First-principles data

compound; space group; functional; net magnetic moment [μB per formula unit]
Na3B2H6(BH4); Pm; r2SCAN meta-GGA; 0.00